- MgSb2Si (Cm): r²SCAN mean radius of the first coordination shell around the antimony site 2.616 angstrom